First-principles data

Calculations on KPbMnBr6 [P-31c] with r2SCAN+U+rVV10 shifted to the HSE06 gap yield a long-wavelength index of refraction of 2.12, an ion-clamped dielectric constant of 4.51, a n(589 nm) of 1.99, a birefringence in the long-wavelength limit of 0.068, an optical birefringence at 589 nm of 0.010 and a direct absorption edge (α = 1 μm⁻¹) of 1.01 eV.
Calculations on PbCrF5 [C2/c] with r2SCAN+U shifted to the HSE06 gap yield a long-wavelength index of refraction of 1.63, an ion-clamped dielectric constant of 2.67, a n(589 nm) of 1.65, a birefringence in the long-wavelength limit of 0.048, an optical birefringence at 589 nm of 0.051 and an Abbe number (νd) of 46.
With r2SCAN+rVV10 shifted to the HSE06 gap, we obtain for Rb3TlI4 [I4/mmm] a long-wavelength index of refraction of 1.86, an ion-clamped dielectric constant of 3.46, a n(589 nm) of 1.93, a birefringence in the long-wavelength limit of 0.011, an optical birefringence at 589 nm of 0.022 and an Abbe number (νd) of 16.
With r2SCAN shifted to the HSE06 gap with spin–orbit coupling, we obtain for Cs2Ca2BiSb [P4mm] a long-wavelength index of refraction of 2.56, an ion-clamped dielectric constant of 6.56, a n(589 nm) of 3.30, a birefringence in the long-wavelength limit of 0.001, an optical birefringence at 589 nm of 0.100 and a direct absorption edge (α = 1 μm⁻¹) of 1.83 eV.